DFT results

Compound	Space group	Method	Remark	Result
MoIr	No. 164	MACE-MPA-0 (machine-learned potential)	-	cell volume V 59.61 Å³; number of formula units Z 2
zinc-blende GaN	No. 216	HSE06	-	cell volume V 90.93 Å³; number of formula units Z 4
ZrSe3	No. 11	r²SCAN+D3(BJ)	-	cell volume V 191.6 Å³; number of formula units Z 2
KBiMnO4	No. 33	PBE+U	-	unit cell volume 523.3 Å³; number of formula units Z 4
TiAg2Au	No. 69	HSE06	doubtful	unit cell volume (16 atoms) 282.7 Å³
rhombohedral LaCoO3	-	HSE03	-	unit cell volume (hexagonal axes, 30 atoms) 326.9 Å³
MoO2	No. 194	r²SCAN+D4	-	unit cell volume 68.10 Å³; number of formula units Z 2
Li2O8IBr	No. 119	HSE06	-	cell volume V 330.8 Å³; number of formula units Z 2; volume per atom 13.79 Å³
UO2F2	No. 166	r²SCAN+rVV10	-	volume of the conventional unit cell (hexagonal axes) 229.9 Å³; number of atoms in the cell 15
InLaSe3	No. 11	r²SCAN	-	volume of the conventional unit cell 299.0 Å³; number of atoms in the cell 10
Si5C	No. 156	PET-OMAD-S (machine-learned potential)	-	volume of the unit cell (6 atoms) 99.04 Å³
C10H14O4Pt	P-1	rVV10	-	unit-cell volume 265.6 Å³; number of formula units Z 1